formula	space group	method	result
MnFeSe2	P-4m2	vdW-DF-cx	conventional cell volume 70.75 Å³; number of atoms in the cell 4
SnGe5	P3m1	DFT-LDA	unit cell volume 142.0 Å³; number of formula units Z 1
antifluorite lithium telluride	Fm-3m	revPBE	cell volume 287.2 Å³; number of formula units Z 4; volume per atom 23.93 Å³
Mn2Co3Ga3	Fmmm	r2SCAN meta-GGA	cell volume (Z = 4) 410.9 Å³; volume per atom 12.84 Å³